* AsS6Sb3, I_S defect (site 4 of 6) in a sheet, on 1 of 18 sublattice sites: PET-OMat-S+D3(BJ) (machine-learned potential) substitution energy 0.37 eV
* AgInO8Se2 (space group R-3): DFT-r2SCAN energy above hull 27 meV/atom, cohesive energy 3.61 eV/atom, density 5.29 g/cm³